{"formula": "La2BaS4", "sg": "Pnma, no. 62", "xc": "r2SCAN+rVV10", "isochoric heat capacity (50 K) [J/(mol K)]": 55.3, "isochoric heat capacity (100 K) [J/(mol K)]": 113.4, "isochoric heat capacity (200 K) [J/(mol K)]": 154.0, "isochoric heat capacity (298 K) [J/(mol K)]": 164.5, "isochoric heat capacity (600 K) [J/(mol K)]": 172.2, "isochoric heat capacity (1000 K) [J/(mol K)]": 173.6}